Crystal & Symmetry & Functional & Theoretical least direct gap [eV] \\
\hline
KScF4 & C2/m & DFT (r2SCAN) & 6.93 \\